Simulation summary

HfRhPdCu (space group Pmmm) | r²SCAN | zz component of the Pd electric-field-gradient tensor in its principal axis system: -8.13 ×10²¹ V/m² | ηQ(Pd): 0.98 | absolute value of the nuclear quadrupole coupling constant of palladium: 130 MHz | highest nuclear quadrupole resonance frequency of palladium: 34.4 MHz | zz component of the Cu electric-field-gradient tensor in its principal axis system: -3.00 ×10²¹ V/m² | ηQ(Cu): 0.42
C8H7ClO (space group P212121) | r²SCAN+rVV10 | zz component of the O electric-field-gradient tensor in its principal axis system: -18.1 ×10²¹ V/m² | ηQ(O): 0.24 | absolute value of the nuclear quadrupole coupling constant of oxygen: 11.2 MHz | highest nuclear quadrupole resonance frequency of oxygen: 3.32 MHz | zz component of the Cl electric-field-gradient tensor in its principal axis system: 34.5 ×10²¹ V/m² | ηQ(Cl): 0.14
AgCuPdF6 (space group P42nm) | r²SCAN+U | zz component of the Ag electric-field-gradient tensor in its principal axis system: 10.5 ×10²¹ V/m² | ηQ(Ag): 0.27 | zz component of the Cu electric-field-gradient tensor in its principal axis system: 25.2 ×10²¹ V/m² | ηQ(Cu): 0.16 | absolute value of the nuclear quadrupole coupling constant of copper: 134 MHz | highest nuclear quadrupole resonance frequency of copper: 67.4 MHz
MnP-type nickel germanide | r²SCAN | zz component of the Ni electric-field-gradient tensor in its principal axis system: -1.57 ×10²¹ V/m² | ηQ(Ni): 0.49 | absolute value of the nuclear quadrupole coupling constant of nickel: 6.13 MHz | highest nuclear quadrupole resonance frequency of nickel: 3.19 MHz | zz component of the Ge electric-field-gradient tensor in its principal axis system: 6.34 ×10²¹ V/m² | ηQ(Ge): 0.88
(H3O)4(SO4)2·9H2O (space group Cm) | r²SCAN+rVV10 | zz component of the S electric-field-gradient tensor in its principal axis system: 1.19 ×10²¹ V/m² | ηQ(S): 0.97 | absolute value of the nuclear quadrupole coupling constant of sulfur: 2.00 MHz | highest nuclear quadrupole resonance frequency of sulfur: 1.15 MHz
cesium magnesium iodide (space group P63/mmc) | r²SCAN+rVV10 | zz component of the Cs electric-field-gradient tensor in its principal axis system: 2.57 ×10²¹ V/m² | ηQ(Cs): 0.00 | absolute value of the nuclear quadrupole coupling constant of cesium: 0.213 MHz | highest nuclear quadrupole resonance frequency of cesium: 0.046 MHz | zz component of the Mg electric-field-gradient tensor in its principal axis system: -0.083 ×10²¹ V/m² | ηQ(Mg): 0.00
CuCoIrS4 (space group Imma) | r²SCAN | zz component of the Cu electric-field-gradient tensor in its principal axis system: 1.81 ×10²¹ V/m² | ηQ(Cu): 0.93 | absolute value of the nuclear quadrupole coupling constant of copper: 9.63 MHz | highest nuclear quadrupole resonance frequency of copper: 5.47 MHz | zz component of the Co electric-field-gradient tensor in its principal axis system: -3.43 ×10²¹ V/m² | ηQ(Co): 0.31
Sr2Cu2GaAlO7 (space group Ima2) | r²SCAN+U | zz component of the Sr electric-field-gradient tensor in its principal axis system: -7.91 ×10²¹ V/m² | ηQ(Sr): 0.62 | absolute value of the nuclear quadrupole coupling constant of strontium: 58.3 MHz | highest nuclear quadrupole resonance frequency of strontium: 9.41 MHz | zz component of the Cu electric-field-gradient tensor in its principal axis system: -8.85 ×10²¹ V/m² | ηQ(Cu): 0.06
La2VRh3As4 (space group P-4m2) | r²SCAN | zz component of the La electric-field-gradient tensor in its principal axis system: -0.99 ×10²¹ V/m² | ηQ(La): 0.93 | absolute value of the nuclear quadrupole coupling constant of lanthanum: 4.94 MHz | highest nuclear quadrupole resonance frequency of lanthanum: 0.960 MHz | zz component of the V electric-field-gradient tensor in its principal axis system: 0.49 ×10²¹ V/m² | ηQ(V): 0.00
NaBiZnCl6 (space group P-31c) | r²SCAN+rVV10 | zz component of the Na electric-field-gradient tensor in its principal axis system: -0.013 ×10²¹ V/m² | ηQ(Na): 0.00 | absolute value of the nuclear quadrupole coupling constant of sodium: 0.034 MHz | highest nuclear quadrupole resonance frequency of sodium: 0.017 MHz | zz component of the Bi electric-field-gradient tensor in its principal axis system: 4.95 ×10²¹ V/m² | ηQ(Bi): 0.00
NaTlTeBr6 (space group P-31c) | r²SCAN+rVV10 | zz component of the Te electric-field-gradient tensor in its principal axis system: 0.84 ×10²¹ V/m² | ηQ(Te): 0.00 | zz component of the Br electric-field-gradient tensor in its principal axis system: 38.9 ×10²¹ V/m² | ηQ(Br): 0.20 | absolute value of the nuclear quadrupole coupling constant of bromine: 290 MHz | highest nuclear quadrupole resonance frequency of bromine: 146 MHz
Mg5Zn2Al (space group P63/mmc) | r²SCAN | zz component of the Zn electric-field-gradient tensor in its principal axis system: -2.19 ×10²¹ V/m² | ηQ(Zn): 0.00 | absolute value of the nuclear quadrupole coupling constant of zinc: 6.47 MHz | highest nuclear quadrupole resonance frequency of zinc: 1.94 MHz | zz component of the Al electric-field-gradient tensor in its principal axis system: -1.41 ×10²¹ V/m² | ηQ(Al): 0.00